Computed values

- NiBe (Pm-3m): PET-OMat-S (machine-learned potential) cell volume V 17.64 Å³, number of atoms in the cell 2
- In4Ga3AlP8 (P-4m2, No. 115): DFT (r2SCAN) cell volume V 366.6 Å³, number of formula units Z 1
- BaIn4I6 (I4/mmm, No. 139): r²SCAN+rVV10 cell volume V (22 atoms) 872.3 Å³
- PdIrSi (P-62m): DFT (PBEsol) cell volume V 125.9 Å³, number of atoms in the cell 9